First-principles data

r2SCAN meta-GGA run on Zr2N in P42/mnm, (201) surface finished: surface energy = 2.34 J/m2
r2SCAN meta-GGA run on hexagonal La₁₀N₃Si₈ in No. 189 finished: plasma frequency = 1.58 eV, rms Fermi velocity = 2.79 ×10⁵ m/s, resistivity times mean free path = 57.8 ×10⁻¹⁶ Ω m², lowest plasma frequency = 1.37 eV, highest plasma frequency = 1.93 eV, resistivity times mean free path along best axis = 40.1 ×10⁻¹⁶ Ω m²